Within DFT-r2SCAN, tetragonal Pd-Ni-Sn compound PdNiSn$_{2}$ [No. 123] is found to have a unit cell volume of 68.89 Å³ and a number of formula units Z of 1.

Within DFT-r2SCAN, tetragonal ordered Zr$_{0.5}$Ti$_{0.5}$NbNi$_{2}$Si$_{4}$ [No. 107] is found to have a unit cell volume (32 atoms) of 448.6 Å³.

orthorhombic CoGe (cobalt germanide) [No. 62] was studied in PET-OMat-S (machine-learned potential), where its unit cell volume equals 106.5 Å³ and its number of atoms in the cell equals 8.

D022 TaNi3 [I4/mmm] was studied in r2SCAN+SOC, where its unit cell volume equals 95.97 Å³, its number of atoms in the cell equals 8 and its volume per atom equals 12.00 Å³.

Within MACE-MPA-0 (machine-learned potential), trigonal GaSc$_{2}$N$_{3}$ (gallium scandium nitride) [No. 156] is found to have a unit cell volume (12 atoms) of 162.6 Å³.

tetragonal Al-Ta-Co compound AlTaCo$_{6}$ [No. 123] was studied in DFT-PBE (remark: doubtful), where its unit cell volume equals 94.51 Å³ and its number of formula units Z equals 1.

Within r2SCAN+rVV10, tetragonal ordered TaW$_{0.2}$Mo$_{0.8}$ [No. 123] is found to have a unit cell volume of 165.4 Å³ and a number of atoms in the cell of 10.

rhombohedral Zn$_{2}$In$_{2}$S$_{5}$ (zinc indium sulfide) [No. 160] was studied in DFT-PBE, where its unit cell volume (hexagonal axes) equals 617.5 Å³ and its number of formula units Z equals 3.

Within MACE-MPA-0 (machine-learned potential), orthorhombic Ti-Al-Mo-Ni compound Ti$_{5}$AlMo$_{3}$Ni$_{3}$ [No. 35] is found to have a unit cell volume (Z = 2) of 349.7 Å³.

Within DFT (LDA), tetragonal ZrMoRu$_{2}$N$_{2}$ (zirconium molybdenum ruthenium nitride) [No. 99] is found to have a unit cell volume of 73.48 Å³ and a number of formula units Z of 1.

tetragonal ordered LiMg$_{0.5}$Cd$_{0.5}$As [No. 115] was studied in revTPSS, where its unit cell volume equals 119.7 Å³, its number of atoms in the cell equals 6 and its volume per atom equals 19.94 Å³.

Pt was studied in GFN1-xTB (tight binding), where its unit cell volume equals 69.21 Å³ and its number of atoms in the cell equals 4.